{"compound": "cubic Ga4As3Bi", "space_group": "P-43m", "system": "+4.5% shear, axes [001] and [110]", "method": "MACE-MPA-0 (machine-learned potential)", "E_strained − E_unstrained [meV/atom]": 5.329, "shear stress component [GPa]": 1.449}
{"compound": "La4Ga2Si5", "space_group": "P2/m", "method": "r2SCAN", "average net Bader charge per La atom [e]": 1.40, "average net Bader charge per Ga atom [e]": -0.62, "average net Bader charge per Si atom [e]": -0.87}
{"compound": "tetragonal PbZr2O2 (lead zirconium oxide)", "space_group": "I4/mmm", "method": "r2SCAN", "resistivity–mean free path product along the worst axis [×10⁻¹⁶ Ω m²]": 86.2}
{"compound": "tetragonal GeNbTe", "space_group": "P4/nmm", "method": "r²SCAN+rVV10", "single-layer strain on separation from the parent crystal [%]": 0.0, "interlayer distance in the bulk crystal [Å]": 10.04, "minimum interatomic separation between neighbouring layers [Å]": 4.15}